Calculated properties

PET-OMat-S (machine-learned potential) predicts that a (010) slab of ScLaC (space group Pmmn) (d<sub>slab</sub> = 9.2 Å) has a specific surface energy of 0.58 J/m2.
r2SCAN meta-GGA predicts that a (011) slab of Ni<sub>2</sub>Co (space group Immm) (top layer Ni, then Co) has a specific surface energy of 2.73 J/m2.
DFT (PBEsol) predicts that the (101) surface of PdSe (space group P42/mmc) (6.3 Å film) has a specific surface energy of 0.51 J/m2.
r²SCAN+rVV10 gives a (11-20) slab of InCdSbTe (space group R3m) a specific surface energy of 0.35 J/m2.
r2SCAN meta-GGA gives a (001) slab of TaSnBaNaO<sub>6</sub> (space group P4<sub>2</sub>/mmc) a specific surface energy of 1.22 J/m2.
r2SCAN meta-GGA gives a (151) slab of Cu<sub>2</sub>Ni<sub>2</sub>Nb (space group Cmcm) (without spin polarization) a specific surface energy of 1.97 J/m2.
r²SCAN+rVV10 gives a (10-1) slab of BiSb<sub>3</sub>S<sub>6</sub> (space group P2<sub>1</sub>/m) a specific surface energy of 0.28 J/m2.
r2SCAN meta-GGA gives a (01-1) slab of Y<sub>8</sub>AlSi<sub>2</sub>O<sub>20</sub>As (space group P1) a specific surface energy of 1.20 J/m2.
r²SCAN+rVV10 predicts that the (101) surface of Te3SeO8 (space group P-1) (ending in Te over O) has a specific surface energy of 0.64 J/m2.
r2SCAN meta-GGA gives the (312) surface of Nb13In3 (space group Fm-3) a specific surface energy of 2.25 J/m2.
r²SCAN+U gives a (001) slab of IrCoCa<sub>2</sub>O<sub>6</sub> (space group P2<sub>1</sub>/c) (top layer a half layer of Ca<sub>2</sub>O<sub>2</sub>, then 2 O, CoIr, 2 O, Ca<sub>2</sub>O<sub>2</sub> and 2 O) a specific surface energy of 1.44 J/m2.
r2SCAN meta-GGA gives a (100) slab of rubidium copper trifluoride (space group I4/mcm) (d<sub>slab</sub> = 8.8 Å) a specific surface energy of 0.40 J/m2.
r2SCAN meta-GGA gives a (101) slab of NbBa<sub>3</sub>O<sub>6</sub> (space group P1) (remark: perhaps lowered by a distortion) a specific surface energy of 0.54 J/m2.
r²SCAN+rVV10 predicts that a (22-1) slab of TlSeS (space group C2) (remark: perhaps lowered by a distortion) has a specific surface energy of 0.33 J/m2.
r²SCAN+rVV10 predicts that a (102) slab of barium trisulfide (space group P-42<sub>1</sub>m) has a specific surface energy of 0.56 J/m2.
r2SCAN meta-GGA gives the (11-20) surface of InAl2BAs4 (space group R3m) (3.9 Å film) a specific surface energy of 0.41 J/m2.
r2SCAN meta-GGA gives a (11-1) slab of ZnCaSi<sub>2</sub>O<sub>6</sub> clinopyroxene (top layer Si, then 2 O) a specific surface energy of 1.11 J/m2.
r2SCAN meta-GGA predicts that the (101) surface of RuOs3P8 (space group P2/m) has a specific surface energy of 2.07 J/m2.
MACE-MPA-0 (machine-learned potential) predicts that a (11-20) slab of IrMgSrO<sub>6</sub> (space group P312) (d<sub>slab</sub> = 5.2 Å) (remark: doubtful) has a specific surface energy of 0.55 J/m2.
r2SCAN meta-GGA predicts that a (01-18) slab of palmierite-type barium orthovanadate has a specific surface energy of 0.66 J/m2.
vdW-DF-cx gives a (100) slab of AlPt<sub>2</sub>Mg (space group I4/mmm) (d<sub>slab</sub> = 10.2 Å) (remark: doubtful: it includes the strain energy of another functional's geometry) a specific surface energy of 1.76 J/m2.
HSE06 hybrid DFT predicts that a (110) slab of ordered IrIn<sub>0.2</sub>Ga<sub>0.8</sub> (space group P4/mmm) (d<sub>slab</sub> = 8.5 Å) (remark: doubtful: it includes the strain energy of another functional's geometry) has a specific surface energy of 1.66 J/m2.
DFT (PBEsol) gives a (111) slab of ordered W<sub>0.5</sub>Mo<sub>0.5</sub> (space group Fd-3m) (d<sub>slab</sub> = 3.6 Å) a specific surface energy of 3.79 J/m2.
r2SCAN meta-GGA predicts that a (010) slab of KAsSe<sub>2</sub> (space group Cc) has a specific surface energy of 0.16 J/m2.